r²SCAN+rVV10 gives NaI·2H$_2$O (P$\bar{1}$) an effective mass of electrons in the layer plane of 0.40 m₀, a m$_e$* (DOS) of 0.39 m₀, an effective density of states for electrons at T = 300 K of 6.2e+18 cm^-3, a ΔE to next CB of 1.75 eV, a m$_h$ of 4.6 m₀ and an in-plane hole effective mass of 6.6 m₀.

DFT (r2SCAN) predicts that V$_8$Mn$_2$Co (C2/m) has a magnetic moment per atom of 0.0 μ_B/atom.

r²SCAN+rVV10 predicts that orthorhombic Cu$_3$Ge(100) on an orthorhombic AlInN$_2$(110) [wurtzite (10-10)] substrate has a shortest film–substrate distance of 1.99 Å and a dipole potential step across the interface of 0.71 eV.

r²SCAN+U predicts that CrSn(SO$_4$)$_2$ (C2/m) has an EFG V$_{zz}$ (Cr) of -9.37 ×10²¹ V/m², an electric field gradient asymmetry η at the chromium nucleus of 0.11, a magnitude of C$_Q$(Cr) of 34.0 MHz, a highest-frequency Cr NQR line of 17.0 MHz, an EFG V$_{zz}$ (Sn) of -6.32 ×10²¹ V/m² and an electric field gradient asymmetry η at the tin nucleus of 0.35.

DFT-PBEsol gives Sr$_2$Ag$_2$Al (Immm) a lowest zone-centre optic mode frequency (negative when imaginary) of 82.22 cm^-1, an electron-phonon interaction constant lambda of 0.340 and an electron mean free path λ (300 K) of 7.069 nm.

MACE-MPA-0 (machine-learned potential) predicts that Bi2Te3O10 (C2/c) (-0.75% biaxial strain in the (001) plane) (remark: doubtful: it relaxed to a cell whose proportions differ from the given one's by over 8%) has a strain energy E$_s$ of 0.331 meV/atom and an average of the two in-plane principal stresses (tension taken as positive) of -0.408 GPa.

optB88-vdW predicts that WMoSiGe3 (Cm) (-0.5% uniaxial strain along [100]) has an electronic density of states near the Fermi level (within about 0.2 eV) of 0.187 states/eV per atom.

PET-OMat-S (machine-learned potential) gives Zr$_2$W$_2$C$_3$ (R$\bar{3}$m) a lowest zone-centre optic mode frequency (negative when imaginary) of 74.55 cm^-1.

DFT (r2SCAN) gives Na2OsCdH6 (P-3m1) an enthalpy of formation of -0.2 eV per atom.

r²SCAN+U predicts that Ba2Fe(BO3)2 (P-1) (at 300 K) has a 50% thermal conductivity accumulation frequency of 50 cm^-1 and a 90% thermal conductivity accumulation frequency of 224 cm^-1.

DFT (r2SCAN) predicts that Ta$_4$Fe$_3$Ru (P4/mmm) has a magnetization of 0.37 T and a spin polarization at the Fermi level of 50 %.

r²SCAN and r²SCAN+rVV10 predicts that Ba(OH)$_2$·H$_2$O (Pmc2$_1$) has an ω$_{LO}$,max of 3761 cm^-1.